Simulation summary

At the r2SCAN meta-GGA level, WMoCo$_{2}$P$_{4}$ (space group P$\bar{6}$m2, No. 187) shows a bulk elastic modulus of 224 GPa.
According to r2SCAN meta-GGA, Hf2Ta4W7 (space group R-3m) has a bulk elastic modulus of 239 GPa.